First-principles data

According to PBEsol+DMFT, NiAg2CuO4 in P2/m has an electronic heat capacity coefficient γ of 15.640 mJ/(mol K²).

At the PBEsol+DMFT level, FeRhIr4 in Amm2 shows an electronic heat capacity coefficient γ of 34.146 mJ/(mol K²).

At the PBEsol+DMFT level, HfTiNb<sub>2</sub>Co<sub>2</sub>Si<sub>4</sub> in Cm shows an electronic heat capacity coefficient γ of 15.76 mJ/(mol K²).

At the PBEsol+DMFT level, GdCr<sub>4</sub>C<sub>4</sub> in I4/m shows an electronic heat capacity coefficient γ of 25.578 mJ/(mol K²).

According to PBEsol+DMFT, K<sub>3</sub>MoTe<sub>4</sub> in I-43m has an electronic heat capacity coefficient γ of 25.568 mJ/(mol K²).

At the PBEsol+DMFT level, the (11-20) surface of Ca2RhAl in R3m (4.2 Å film) shows an electronic heat capacity coefficient γ of 3.724 mJ/(mol K²).

At the PBEsol+DMFT level, KNi2Te2 in Fmmm shows an electronic heat capacity coefficient γ of 18.170 mJ/(mol K²).

At the PBEsol+DMFT level, HfZrNb<sub>2</sub>N<sub>4</sub> in P3m1 (using the HfZrRu<sub>2</sub>N<sub>4</sub> cell parameters) shows an electronic heat capacity coefficient γ of 8.360 mJ/(mol K²).

At the PBEsol+DMFT level, the (100) surface of TiVN in P21/c (10.0 Å film) shows an electronic heat capacity coefficient γ of 6.234 mJ/(mol K²).

At the PBEsol+DMFT level, WVSTe3 in P3m1 (on the lattice of WMoSTe3) shows an electronic heat capacity coefficient γ of 23.748 mJ/(mol K²).

At the PBEsol+DMFT level, the (100) surface of CaRh2Si2 in I4/mmm (4.0 Å film) shows an electronic heat capacity coefficient γ of 4.585 mJ/(mol K²).

At the PBEsol+DMFT level, PdPt<sub>4</sub>Ni<sub>3</sub> in I4/mmm shows an electronic heat capacity coefficient γ of 52.880 mJ/(mol K²).

At the PBEsol+DMFT level, Zr2Al3Ni in R-3m shows an electronic heat capacity coefficient γ of 14.496 mJ/(mol K²).

According to PBEsol+DMFT, Bi<sub>2</sub>Rh in C2/m has an electronic heat capacity coefficient γ of 3.540 mJ/(mol K²).

At the PBEsol+DMFT level, 1T-PdSe<sub>2</sub> shows an electronic heat capacity coefficient γ of 3.126 mJ/(mol K²).

At the PBEsol+DMFT level, Ti<sub>3</sub>W<sub>3</sub>Ge<sub>2</sub>Si in P-62m shows an electronic heat capacity coefficient γ of 19.098 mJ/(mol K²).

According to PBEsol+DMFT, D019 Fe<sub>3</sub>Ga (-0.8% equibiaxial strain in (10-10)) has an electronic heat capacity coefficient γ of 86.32 mJ/(mol K²).

At the PBEsol+DMFT level, BaNiPdP<sub>4</sub> in I-4m2 (ε_[100] = -1%, uniaxial) shows an electronic heat capacity coefficient γ of 5.495 mJ/(mol K²).

At the PBEsol+DMFT level, CaPd2P4 in I4/mmm shows an electronic heat capacity coefficient γ of 1.232 mJ/(mol K²).

As measured, unstrained VC0.5 (alloy, orthorhombic, Pbcn) has a Sommerfeld coefficient of 2.27 mJ/(mol K²). At the PBEsol+DMFT level, CV<sub>2</sub> in P-3m1 (ε_[11-20] = -1.2%, uniaxial) shows an electronic heat capacity coefficient γ of 3.237 mJ/(mol K²).

According to PBEsol+DMFT, FeAl<sub>2</sub>B<sub>2</sub> in P4/mbm has an electronic heat capacity coefficient γ of 6.280 mJ/(mol K²).

According to PBEsol+DMFT, Hf<sub>2</sub>FeN in P6<sub>3</sub>/mmc has an electronic heat capacity coefficient γ of 9.304 mJ/(mol K²).

At the PBEsol+DMFT level, CaMnRhP<sub>2</sub> in I-4m2 (ε_[100] = -0.5%, uniaxial) shows an electronic heat capacity coefficient γ of 6.265 mJ/(mol K²).

At the PBEsol+DMFT level, LaFe<sub>2</sub>Zn<sub>2</sub>C in P4/mmm (using the LaRu<sub>2</sub>Zn<sub>2</sub>C cell parameters) shows an electronic heat capacity coefficient γ of 29.346 mJ/(mol K²).